DFT results

Calculations on tetragonal BaCdAsF in P4/nmm with r2SCAN yield a C_v(50 K) of 40.0 J/(mol K), a C_v(100 K) of 72.0 J/(mol K), a C_v(200 K) of 90.8 J/(mol K), a C_v(298 K) of 95.6 J/(mol K), a C_v(600 K) of 98.8 J/(mol K) and a C_v(1000 K) of 99.2 J/(mol K).
With r2SCAN+rVV10, we obtain for monoclinic InGeS3 in C2/m a C_v(50 K) of 32.5 J/(mol K), a C_v(100 K) of 66.5 J/(mol K), a C_v(200 K) of 101.0 J/(mol K), a C_v(298 K) of 112.5 J/(mol K), a C_v(600 K) of 121.5 J/(mol K) and a C_v(1000 K) of 123.5 J/(mol K).
With r2SCAN, we obtain for tetragonal Nd2Ti2O5S2 in I4/mmm a C_v(50 K) of 35 J/(mol K), a C_v(100 K) of 101 J/(mol K), a C_v(200 K) of 187 J/(mol K), a C_v(298 K) of 226 J/(mol K), a C_v(600 K) of 260 J/(mol K) and a C_v(1000 K) of 268 J/(mol K).
With r2SCAN+rVV10, we obtain for monoclinic GaAlSe3 in Cc a C_v(50 K) of 39.0 J/(mol K), a C_v(100 K) of 74.0 J/(mol K), a C_v(200 K) of 104.5 J/(mol K), a C_v(298 K) of 114.5 J/(mol K), a C_v(600 K) of 122.0 J/(mol K) and a C_v(1000 K) of 123.5 J/(mol K).
Calculations on tetragonal La2Cu2O2SeS in P4mm with r2SCAN yield a C_v(50 K) of 64.0 J/(mol K), a C_v(100 K) of 117.6 J/(mol K), a C_v(200 K) of 164.8 J/(mol K), a C_v(298 K) of 180.8 J/(mol K), a C_v(600 K) of 194.4 J/(mol K) and a C_v(1000 K) of 197.6 J/(mol K).
With r2SCAN, we obtain for trigonal Mo2C in P-31m a C_v(50 K) of 11.1 J/(mol K), a C_v(100 K) of 30.9 J/(mol K), a C_v(200 K) of 49.5 J/(mol K), a C_v(298 K) of 59.1 J/(mol K), a C_v(600 K) of 69.9 J/(mol K) and a C_v(1000 K) of 72.9 J/(mol K). Experimentally, Mo2C (phase not stated) has a heat capacity of 60.2 J/(mol K) (298.15 K).
Calculations on monoclinic Lu2Mo3O12 in C2/c with r2SCAN yield a C_v(50 K) of 60 J/(mol K), a C_v(100 K) of 144 J/(mol K), a C_v(200 K) of 253 J/(mol K), a C_v(298 K) of 313 J/(mol K), a C_v(600 K) of 386 J/(mol K) and a C_v(1000 K) of 408 J/(mol K).
With r2SCAN+rVV10, we obtain for rhombohedral HfZr3S8 in R-3m a C_v(50 K) of 61 J/(mol K), a C_v(100 K) of 146 J/(mol K), a C_v(200 K) of 240 J/(mol K), a C_v(298 K) of 270 J/(mol K), a C_v(600 K) of 292 J/(mol K) and a C_v(1000 K) of 296 J/(mol K).
With r2SCAN, we obtain for monoclinic Sr3Ta2O8 in C2/c a C_v(50 K) of 48 J/(mol K), a C_v(100 K) of 118 J/(mol K), a C_v(200 K) of 208 J/(mol K), a C_v(298 K) of 255 J/(mol K), a C_v(600 K) of 303 J/(mol K) and a C_v(1000 K) of 316 J/(mol K).
With r2SCAN+U, we obtain for rhombohedral Sr3YCoO6 in R-3c a C_v(50 K) of 33 J/(mol K), a C_v(100 K) of 98 J/(mol K), a C_v(200 K) of 185 J/(mol K), a C_v(298 K) of 224 J/(mol K), a C_v(600 K) of 260 J/(mol K) and a C_v(1000 K) of 270 J/(mol K).
With r2SCAN, we obtain for rhombohedral ScCrN2 in R-3m a C_v(50 K) of 2.8 J/(mol K), a C_v(100 K) of 18.8 J/(mol K), a C_v(200 K) of 52.4 J/(mol K), a C_v(298 K) of 71.6 J/(mol K), a C_v(600 K) of 91.2 J/(mol K) and a C_v(1000 K) of 96.4 J/(mol K).
Calculations on orthorhombic TeO2 in Fdd2 with r2SCAN yield a C_v(50 K) of 13.5 J/(mol K), a C_v(100 K) of 28.8 J/(mol K), a C_v(200 K) of 48.0 J/(mol K), a C_v(298 K) of 58.5 J/(mol K), a C_v(600 K) of 69.6 J/(mol K) and a C_v(1000 K) of 72.9 J/(mol K). In the lab, TeO2 (P41212) shows a heat capacity of 15.89 cal/(mol K) (298 K).
Calculations on hexagonal Rb2Se2 in P-62m with r2SCAN+rVV10 yield a C_v(50 K) of 62.4 J/(mol K), a C_v(100 K) of 85.2 J/(mol K), a C_v(200 K) of 95.2 J/(mol K), a C_v(298 K) of 97.6 J/(mol K), a C_v(600 K) of 99.2 J/(mol K) and a C_v(1000 K) of 99.6 J/(mol K).
Calculations on beta-MoB with r2SCAN yield a C_v(50 K) of 3.0 J/(mol K), a C_v(100 K) of 13.4 J/(mol K), a C_v(200 K) of 28.2 J/(mol K), a C_v(298 K) of 36.6 J/(mol K), a C_v(600 K) of 45.8 J/(mol K) and a C_v(1000 K) of 48.4 J/(mol K). In experiments on MoB (phase not stated), the heat capacity is 39.2 J/(mol K).
With r2SCAN, we obtain for CsV3O8 in P21/m a C_v(50 K) of 46 J/(mol K), a C_v(100 K) of 100 J/(mol K), a C_v(200 K) of 175 J/(mol K), a C_v(298 K) of 218 J/(mol K), a C_v(600 K) of 271 J/(mol K) and a C_v(1000 K) of 288 J/(mol K).
Calculations on BaCaTe4 in P4/nbm with r2SCAN+rVV10 yield a C_v(50 K) of 82.8 J/(mol K), a C_v(100 K) of 124.2 J/(mol K), a C_v(200 K) of 142.2 J/(mol K), a C_v(298 K) of 146.4 J/(mol K), a C_v(600 K) of 148.8 J/(mol K) and a C_v(1000 K) of 149.4 J/(mol K).
Calculations on tetragonal La4Cu4O4SeS3 in P4mm with r2SCAN yield a C_v(50 K) of 120 J/(mol K), a C_v(100 K) of 229 J/(mol K), a C_v(200 K) of 326 J/(mol K), a C_v(298 K) of 360 J/(mol K), a C_v(600 K) of 389 J/(mol K) and a C_v(1000 K) of 395 J/(mol K).
Calculations on orthorhombic C12H8CdN10S2 in Aea2 with r2SCAN+rVV10 yield a C_v(50 K) of 109 J/(mol K), a C_v(100 K) of 182 J/(mol K), a C_v(200 K) of 274 J/(mol K), a C_v(298 K) of 360 J/(mol K), a C_v(600 K) of 558 J/(mol K) and a C_v(1000 K) of 676 J/(mol K).
Calculations on Ca2Cu2HfS5 in C2/m with r2SCAN yield a C_v(50 K) of 68 J/(mol K), a C_v(100 K) of 144 J/(mol K), a C_v(200 K) of 210 J/(mol K), a C_v(298 K) of 230 J/(mol K), a C_v(600 K) of 244 J/(mol K) and a C_v(1000 K) of 248 J/(mol K).
With r2SCAN+U, we obtain for MnCr2TeO8 in Cmmm a C_v(50 K) of 12 J/(mol K), a C_v(100 K) of 60 J/(mol K), a C_v(200 K) of 152 J/(mol K), a C_v(298 K) of 209 J/(mol K), a C_v(600 K) of 270 J/(mol K) and a C_v(1000 K) of 288 J/(mol K).
Calculations on ScNbO4 in C2/m with r2SCAN yield a C_v(50 K) of 12.0 J/(mol K), a C_v(100 K) of 42.6 J/(mol K), a C_v(200 K) of 88.2 J/(mol K), a C_v(298 K) of 112.2 J/(mol K), a C_v(600 K) of 137.4 J/(mol K) and a C_v(1000 K) of 145.2 J/(mol K).
Calculations on CaRhIn in Pnma with r2SCAN yield a C_v(50 K) of 29.4 J/(mol K), a C_v(100 K) of 55.8 J/(mol K), a C_v(200 K) of 69.3 J/(mol K), a C_v(298 K) of 72.3 J/(mol K), a C_v(600 K) of 74.1 J/(mol K) and a C_v(1000 K) of 74.7 J/(mol K).
Calculations on rhombohedral YAuTe2 in R3m with r2SCAN+rVV10 yield a C_v(50 K) of 53.6 J/(mol K), a C_v(100 K) of 81.6 J/(mol K), a C_v(200 K) of 94.4 J/(mol K), a C_v(298 K) of 97.2 J/(mol K), a C_v(600 K) of 99.2 J/(mol K) and a C_v(1000 K) of 99.6 J/(mol K).
With r2SCAN+U, we obtain for orthorhombic Cr2SnTeO8 in Cmmm a C_v(50 K) of 17 J/(mol K), a C_v(100 K) of 68 J/(mol K), a C_v(200 K) of 158 J/(mol K), a C_v(298 K) of 212 J/(mol K), a C_v(600 K) of 271 J/(mol K) and a C_v(1000 K) of 289 J/(mol K).
With r2SCAN+rVV10, we obtain for triclinic BiAs2S4 in P1 a C_v(50 K) of 58.8 J/(mol K), a C_v(100 K) of 106.4 J/(mol K), a C_v(200 K) of 147.7 J/(mol K), a C_v(298 K) of 161.0 J/(mol K), a C_v(600 K) of 170.8 J/(mol K) and a C_v(1000 K) of 173.6 J/(mol K).
With r2SCAN+U, we obtain for CoIn2GeO6 in R3 a C_v(50 K) of 25 J/(mol K), a C_v(100 K) of 74 J/(mol K), a C_v(200 K) of 150 J/(mol K), a C_v(298 K) of 191 J/(mol K), a C_v(600 K) of 232 J/(mol K) and a C_v(1000 K) of 243 J/(mol K).
Calculations on Rh2Al5 in P63/mmc with r2SCAN yield a C_v(50 K) of 23.8 J/(mol K), a C_v(100 K) of 79.1 J/(mol K), a C_v(200 K) of 135.1 J/(mol K), a C_v(298 K) of 154.0 J/(mol K), a C_v(600 K) of 169.4 J/(mol K) and a C_v(1000 K) of 172.9 J/(mol K).
Calculations on LaAs2P in Pm with r2SCAN yield a C_v(50 K) of 32.4 J/(mol K), a C_v(100 K) of 65.2 J/(mol K), a C_v(200 K) of 87.6 J/(mol K), a C_v(298 K) of 93.6 J/(mol K), a C_v(600 K) of 98.4 J/(mol K) and a C_v(1000 K) of 99.2 J/(mol K).
With r2SCAN, we obtain for monoclinic NaSr2AlP3 in C2/m a C_v(50 K) of 45.5 J/(mol K), a C_v(100 K) of 100.1 J/(mol K), a C_v(200 K) of 144.9 J/(mol K), a C_v(298 K) of 159.6 J/(mol K), a C_v(600 K) of 170.8 J/(mol K) and a C_v(1000 K) of 172.9 J/(mol K).
With r2SCAN+rVV10, we obtain for orthorhombic Y2Te3 in Fddd a C_v(50 K) of 59.5 J/(mol K), a C_v(100 K) of 99.0 J/(mol K), a C_v(200 K) of 117.5 J/(mol K), a C_v(298 K) of 121.5 J/(mol K), a C_v(600 K) of 124.0 J/(mol K) and a C_v(1000 K) of 124.5 J/(mol K).
Calculations on triclinic LiC5H3O4N2·H2O in P1 with r2SCAN+rVV10 yield a C_v(50 K) of 36 J/(mol K), a C_v(100 K) of 81 J/(mol K), a C_v(200 K) of 146 J/(mol K), a C_v(298 K) of 200 J/(mol K), a C_v(600 K) of 304 J/(mol K) and a C_v(1000 K) of 367 J/(mol K).
Calculations on GaAlSb2 in P-4m2 with r2SCAN+rVV10 yield a C_v(50 K) of 33.2 J/(mol K), a C_v(100 K) of 61.6 J/(mol K), a C_v(200 K) of 85.6 J/(mol K), a C_v(298 K) of 92.8 J/(mol K), a C_v(600 K) of 98.0 J/(mol K) and a C_v(1000 K) of 99.2 J/(mol K).